* Sc<sub>2</sub>CO (No. 59): DFT (r2SCAN) electrons per atom (filled shells, Sc 3d) 1.6, band centre from the Fermi level (filled shells, Sc 3d) -2.84 eV, electrons per atom (filled shells, C 2p) 3.5, band centre from the Fermi level (filled shells, C 2p) -1.60 eV, electrons per atom (filled shells, O 2p) 5.0, band centre from the Fermi level (filled shells, O 2p) -5.11 eV
* In2SnTeO8 (Cmmm): DFT (r2SCAN) mean on site force constant (In) 286 N/m, mean on site force constant (Sn) 393 N/m, mean on site force constant (Te) 686 N/m, mean on site force constant (O) 233 N/m
* Ti<sub>2</sub>SbS<sub>6</sub> (No. 12): r2SCAN+rVV10 electrons per atom (filled shells, Ti 3d) 2.6, band centre from the Fermi level (filled shells, Ti 3d) -3.27 eV, electrons per atom (filled shells, Sb 5s) 1.6, band centre from the Fermi level (filled shells, Sb 5s) -10.06 eV, electrons per atom (filled shells, Sb 5p) 2.4, electrons per atom (filled shells, S 3p) 4.5
* Ga<sub>3</sub>AlZn<sub>2</sub>Cu<sub>4</sub> (No. 25): SevenNet-l3i5 (machine-learned potential) volume 15 Å³ per atom
* PrNaTe<sub>2</sub> (No. 227), Pr monovacancy (V<sub>Pr</sub>): r2SCAN+rVV10 with HSE06 band edges (remark: further charges may be stable; 4f levels left out) transition level above valence band (-2/-3) 0.84 eV, transition level below conduction band (-2/-3) 0.79 eV
* AlPt<sub>12</sub>Mn<sub>3</sub> (No. 123): DFT (r2SCAN) mean Bader basin volume (Mn) 9.6 Å³, mean Bader basin volume (Pt) 17.0 Å³, mean Bader basin volume (Al) 5.1 Å³
* AlOsO4 (P-421m): DFT (r2SCAN) shear modulus 120 GPa, Young's modulus 311 GPa
* Ga2GeTe (I-42d), holes: r2SCAN+SOC (remark: The undoped crystal's own electrons and holes change the coefficient by 10 μV/K or more up to 10¹⁸ per cm³ at 900 K, and the second set's often at heavier doping and lower temperature too. Those values hang on the gap, and on giving electrons and holes the same relaxation time. r2SCAN usually makes a gap too narrow. HSE06 gives these bands a gap of 1.00 eV) Seebeck coefficient at 300 K (doping 1e+18 per cm³) 380 μV/K, Seebeck coefficient at 300 K (doping 1e+19 per cm³) 213 μV/K, Seebeck coefficient at 300 K (doping 1e+20 per cm³) 87 μV/K, Seebeck coefficient at 300 K (doping 1e+21 per cm³) 35 μV/K